DFT results

## TmCdInCl6 (P-31c)
r2SCAN+rVV10 results
volume of the conventional unit cell: 532.4 Å³
number of formula units Z: 2
volume per atom: 29.58 Å³